PbNi₂Pt in I4̄m2 / PBEsol+DMFT / electronic specific-heat coefficient γ 11.548 mJ/(mol K²)
Al₃CuNi₂ in Cmmm / PBEsol+DMFT / electronic specific-heat coefficient γ 3.744 mJ/(mol K²)